DFT-r2SCAN gives PuCe₂Sb₂N₂ (space group C2/m) a valence-band separation Ev1 − Ev2 within the VBM spin channel of 0.01 eV.

r²SCAN+U gives GaNiAg₂F₇ weberite a valence-band separation Ev1 − Ev2 within the VBM spin channel of 0.00 eV.

r²SCAN+U+rVV10 gives MnSrCs₂Cl₆ (space group Fm-3m) a valence-band separation Ev1 − Ev2 within the VBM spin channel of 0.00 eV.

DFT-r2SCAN predicts that Rb₂RhI₆O₁₈ (space group R-3) has a valence-band separation Ev1 − Ev2 within the VBM spin channel of 0.00 eV.

r²SCAN+U gives CeLi₂CsBr₆ (space group R-3) a valence-band separation Ev1 − Ev2 within the VBM spin channel of 1.49 eV and a splitting between the highest spin-up and highest spin-down valence states of 1.47 eV.